SrCaTe2 in P4/mmm / r²SCAN+rVV10 / Cv (T = 50 K): 48.8 J/(mol K) / Cv (T = 100 K): 80.4 J/(mol K) / Cv (T = 200 K): 94.4 J/(mol K) / Cv (T = 298 K): 97.2 J/(mol K) / Cv (T = 600 K): 99.2 J/(mol K) / Cv (T = 1000 K): 99.6 J/(mol K)
Sc2S3 in P-3m1 / r²SCAN+rVV10 / Cv (T = 50 K): 19.5 J/(mol K) / Cv (T = 100 K): 57.5 J/(mol K) / Cv (T = 200 K): 98.0 J/(mol K) / Cv (T = 298 K): 111.0 J/(mol K) / Cv (T = 600 K): 121.0 J/(mol K) / Cv (T = 1000 K): 123.5 J/(mol K)
RbCuC2 in P42/mmc / r²SCAN / Cv (T = 50 K): 34.8 J/(mol K) / Cv (T = 100 K): 52.0 J/(mol K) / Cv (T = 200 K): 71.2 J/(mol K) / Cv (T = 298 K): 79.6 J/(mol K) / Cv (T = 600 K): 89.6 J/(mol K) / Cv (T = 1000 K): 94.4 J/(mol K)
Ho6RhBi2 in P-62m / r²SCAN+rVV10 / Cv (T = 50 K): 135.0 J/(mol K) / Cv (T = 100 K): 194.4 J/(mol K) / Cv (T = 200 K): 216.0 J/(mol K) / Cv (T = 298 K): 220.5 J/(mol K) / Cv (T = 600 K): 223.2 J/(mol K) / Cv (T = 1000 K): 224.1 J/(mol K)
SbSe2 in C2/m / r²SCAN+rVV10 / Cv (T = 50 K): 34.2 J/(mol K) / Cv (T = 100 K): 57.0 J/(mol K) / Cv (T = 200 K): 69.3 J/(mol K) / Cv (T = 298 K): 72.3 J/(mol K) / Cv (T = 600 K): 74.1 J/(mol K) / Cv (T = 1000 K): 74.7 J/(mol K)
KMgBO3 in P213 / r²SCAN / Cv (T = 50 K): 17.4 J/(mol K) / Cv (T = 100 K): 48.0 J/(mol K) / Cv (T = 200 K): 84.0 J/(mol K) / Cv (T = 298 K): 103.2 J/(mol K) / Cv (T = 600 K): 130.2 J/(mol K) / Cv (T = 1000 K): 141.0 J/(mol K)
BaSn2Te3 in P-3m1 / r²SCAN+rVV10 / Cv (T = 50 K): 100.2 J/(mol K) / Cv (T = 100 K): 133.8 J/(mol K) / Cv (T = 200 K): 145.2 J/(mol K) / Cv (T = 298 K): 147.6 J/(mol K) / Cv (T = 600 K): 149.4 J/(mol K) / Cv (T = 1000 K): 149.4 J/(mol K)
AuBr in P42/ncm / r²SCAN+rVV10 / Cv (T = 50 K): 29.4 J/(mol K) / Cv (T = 100 K): 40.8 J/(mol K) / Cv (T = 200 K): 47.0 J/(mol K) / Cv (T = 298 K): 48.6 J/(mol K) / Cv (T = 600 K): 49.6 J/(mol K) / Cv (T = 1000 K): 49.8 J/(mol K)